DFT results

* zircon-type TbAsO4(100) deposited on trigonal SrMg2N2(0001): r²SCAN+rVV10 with HSE06 band edges (remark: 4f levels left out) valence band step from SrMg2N2 to TbAsO4 -3.34 eV, conduction band step from SrMg2N2 to TbAsO4 -0.281 eV
* orthorhombic BaZnOS(110) deposited on tetragonal ScVO4(100): r²SCAN+rVV10 with HSE06 band edges valence band step from ScVO4 to BaZnOS 2.68 eV, conduction band step from ScVO4 to BaZnOS 1.92 eV
* Fd-3m Ge(100) on Pa-3 SrN2O6(100): r²SCAN+rVV10 with HSE06 band edges valence band step from SrN2O6 to Ge 5.24 eV, conduction band step from SrN2O6 to Ge 0.13 eV
* cubic Si(100) deposited on scheelite CaWO4(001): r²SCAN+rVV10 with HSE06 band edges valence band step from CaWO4 to Si 5.01 eV, conduction band step from CaWO4 to Si 0.545 eV
* orthorhombic Y3TaO7(010) deposited on tetragonal CaO2(001): r²SCAN+rVV10 with HSE06 band edges valence band step from CaO2 to Y3TaO7 0.22 eV
* tetragonal InGaAs2(112) [zincblende (110)] deposited on tetragonal CuInSe2(110), fit 2: r²SCAN+rVV10 (remark: not checked against measurements) valence band step from CuInSe2 to InGaAs2 -0.05 eV, conduction band step from CuInSe2 to InGaAs2 0.17 eV
* trigonal MgCl2(0001) deposited on orthorhombic GeSe(100): r²SCAN+rVV10 with HSE06 band edges valence band step from GeSe to MgCl2 -4.09 eV, conduction band step from GeSe to MgCl2 1.58 eV
* cubic C(110) deposited on rhombohedral CdCN2(01-12), fit 2: r²SCAN+rVV10 with HSE06 band edges valence band step from CdCN2 to C 0.751 eV, conduction band step from CdCN2 to C 2.46 eV
* C2/m BiSe2(100) on I-42d CuInSe2(110): r²SCAN+rVV10 with HSE06 band edges valence band step from CuInSe2 to BiSe2 -0.513 eV
* orthorhombic LaCrO3(100) deposited on orthorhombic BaSiN2(010): r²SCAN+rVV10 with HSE06 band edges valence band step from BaSiN2 to LaCrO3 -2.36 eV, conduction band step from BaSiN2 to LaCrO3 -2.09 eV
* cubic BaF2(111) deposited on trigonal CaI2(0001): r²SCAN+rVV10 with HSE06 band edges valence band step from CaI2 to BaF2 -2.01 eV, conduction band step from CaI2 to BaF2 2.55 eV
* trigonal BaZnO2(10-10) deposited on orthorhombic SrGd2O4(100): r²SCAN+rVV10 with HSE06 band edges (remark: 4f levels left out) valence band step from SrGd2O4 to BaZnO2 0.61 eV, conduction band step from SrGd2O4 to BaZnO2 -0.50 eV
* P-4m2 CdZnTe2(100) [zincblende (110)] on C2/c SrAl4O7(001): r²SCAN+rVV10 with HSE06 band edges valence band step from SrAl4O7 to CdZnTe2 2.60 eV, conduction band step from SrAl4O7 to CdZnTe2 -1.46 eV
* orthorhombic NaAlF4(010) deposited on trigonal SiO2(10-10): r²SCAN+rVV10 with HSE06 band edges valence band step from SiO2 to NaAlF4 -1.81 eV, conduction band step from SiO2 to NaAlF4 -0.379 eV
* cubic ZnGa2O4(100) deposited on cubic MgS(100): r²SCAN+rVV10 with HSE06 band edges valence band step from MgS to ZnGa2O4 -2.00 eV, conduction band step from MgS to ZnGa2O4 -1.41 eV
* R-3m Bi2Te2S(0001) on Fd-3m Si(111), fit 3: r²SCAN+rVV10 with HSE06 band edges valence band step from Si to Bi2Te2S -0.317 eV, conduction band step from Si to Bi2Te2S -1.20 eV
* cubic CdSe(110) deposited on cubic InAs(110): r²SCAN+rVV10 with HSE06 band edges valence band step from InAs to CdSe -0.807 eV, conduction band step from InAs to CdSe 0.293 eV
* I4/mmm SnF4(001) on Fm-3m CaS(100): r²SCAN+rVV10 with HSE06 band edges valence band step from CaS to SnF4 -5.19 eV, conduction band step from CaS to SnF4 -3.04 eV
* orthorhombic AlInN2(100) [wurtzite (11-20)] deposited on γ-Bi2MoO6(110): r²SCAN+rVV10 with HSE06 band edges valence band step from Bi2MoO6 to AlInN2 0.72 eV, conduction band step from Bi2MoO6 to AlInN2 0.19 eV
* tetragonal MnF2(100) deposited on cubic GaAs(110): r²SCAN+rVV10 with HSE06 band edges valence band step from GaAs to MnF2 -1.90 eV, conduction band step from GaAs to MnF2 1.61 eV
* tetragonal AlInP2(112) [zincblende (110)] deposited on tetragonal ZnSnP2(110), fit 2: r²SCAN+rVV10 with dielectric-dependent hybrid r²SCAN band edges (remark: not checked against measurements) valence band step from ZnSnP2 to AlInP2 -0.37 eV, conduction band step from ZnSnP2 to AlInP2 0.22 eV
* tetragonal HfO2(001) deposited on cubic Ge(100): r²SCAN+rVV10 with HSE06 band edges valence band step from Ge to HfO2 -4.65 eV, conduction band step from Ge to HfO2 0.982 eV [experiment: the interface of Ge with HfO2: valence band offset 3 eV (Ge's edge is the higher, MOCVD film, internal photoemission), conduction band offset 2 eV (HfO2's edge is the higher, film, oxide grown by MOCVD, internal photoemission)]
* cubic SrS(100) deposited on trigonal BaMg2Bi2(0001): r²SCAN+rVV10 with HSE06 band edges valence band step from BaMg2Bi2 to SrS -2.78 eV, conduction band step from BaMg2Bi2 to SrS 0.0665 eV
* tetragonal AgInSe2(110) deposited on tetragonal CdSnAs2(110): r²SCAN+rVV10 with dielectric-dependent hybrid r²SCAN band edges (remark: not checked against measurements) valence band step from CdSnAs2 to AgInSe2 -0.57 eV, conduction band step from CdSnAs2 to AgInSe2 0.28 eV